Computed values

We ran r2SCAN+DMFT at 600 K with a fixed double counting, paramagnetic on VPdGe (Pnma) (double counting: fixed, bands: r2scan, kelvin: 600) and found that its paramagnetic DMFT band gap is 0.0 eV, its largest persistent on-site moment along one axis in the paramagnetic DMFT solution is 1.18 μ_B and its maximum root-mean-square z component of the instantaneous local moment in DMFT is 2.25 μ_B.

We ran r2SCAN+DMFT at 600 K with a fixed double counting, paramagnetic on WCo6Ge (Fm-3m) (double counting: fixed, bands: r2scan, kelvin: 600) and found that its paramagnetic DMFT band gap is 0.0 eV, its m*/m_band (DMFT) is 1.47, its DMFT Sommerfeld coefficient per mole of formula units is 21.7 mJ/(mol K²), its largest persistent on-site moment along one axis in the paramagnetic DMFT solution is 0.21 μ_B and its maximum root-mean-square z component of the instantaneous local moment in DMFT is 1.43 μ_B.

When NbMn2GaC2 (P63/mmc) (double counting: fixed, bands: r2scan, kelvin: 600) is calculated with r2SCAN+DMFT at 600 K with a fixed double counting, paramagnetic, the paramagnetic DMFT band gap is 0.0 eV, the largest persistent on-site moment along one axis in the paramagnetic DMFT solution is 1.07 μ_B and the maximum root-mean-square z component of the instantaneous local moment in DMFT is 2.19 μ_B.

We ran PBEsol+DMFT at 600 K with a fixed double counting, paramagnetic on TcFe2B (I-4) (double counting: fixed, bands: pbesol, kelvin: 600) and found that its paramagnetic DMFT band gap is 0.0 eV, its m*/m_band (DMFT) is 2.22, its DMFT Sommerfeld coefficient per mole of formula units is 33.4 mJ/(mol K²), its largest persistent on-site moment along one axis in the paramagnetic DMFT solution is 1.10 μ_B and its maximum root-mean-square z component of the instantaneous local moment in DMFT is 2.08 μ_B.

When TaNiP (P-62m) (double counting: fixed, bands: r2scan, kelvin: 600) is calculated with r2SCAN+DMFT at 600 K with a fixed double counting, paramagnetic, the paramagnetic DMFT band gap is 0.0 eV and the m*/m_band (DMFT) is 1.07.

We ran PBEsol+DMFT at 600 K, paramagnetic on Sr3V4O12 (Im-3m) (double counting: following, bands: pbesol, kelvin: 600) and found that its paramagnetic DMFT band gap is 0.0 eV, its m*/m_band (DMFT) is 1.31, its DMFT Sommerfeld coefficient per mole of formula units is 16.6 mJ/(mol K²), its largest persistent on-site moment along one axis in the paramagnetic DMFT solution is 0.15 μ_B and its maximum root-mean-square z component of the instantaneous local moment in DMFT is 1.50 μ_B.

We ran r2SCAN+DMFT at 600 K with a fixed double counting, paramagnetic on MnFe2B4 (Immm) and found that its paramagnetic DMFT band gap is 0.0 eV, its instantaneous on-site magnetic moment m_inst (DMFT) is 2.143 μ_B and its DMFT persistent local moment is 1.09 μ_B.

We ran PBEsol+DMFT at 600 K with a fixed double counting, paramagnetic on Li8V5S14 (P21/m) (double counting: fixed, bands: pbesol, kelvin: 600) and found that its paramagnetic DMFT band gap is 0.0 eV, its m*/m_band (DMFT) is 2.14, its DMFT Sommerfeld coefficient per mole of formula units is 134.0 mJ/(mol K²), its largest persistent on-site moment along one axis in the paramagnetic DMFT solution is 1.05 μ_B and its maximum root-mean-square z component of the instantaneous local moment in DMFT is 1.91 μ_B.